Cs4RbAu5 (P4/m); PBE; mass per unit volume 6.53 g/cm^3; formation energy ΔEcp relative to the most competing phases 16 meV/atom; atomization energy per atom 2.20 eV per atom